Computed values

LaPt4 (space group I4/mmm) by r²SCAN -> volume of the conventional unit cell 191.9 Å³, number of formula units Z 2, volume per atom 19.19 Å³